First-principles data

DFT-HSE06 run on NaPr(SeO4)2 (P-1, triclinic), sodium antisite on the praseodymium site (remark: further charges may be stable; 4f levels left out) finished: double acceptor level (-1/-2) above Ev = 1.50 eV, double acceptor level (-1/-2) below Ec = 4.28 eV